Calculated properties

| crystal | symmetry | theory | result |
|---|---|---|---|
| TiPaNa2S4 | P2/m | r2SCAN | total spin moment per formula unit 0.00 μB |
| CuLu3O6 | P-1 | r2SCAN | magnetic moment 0.00 μB/formula unit |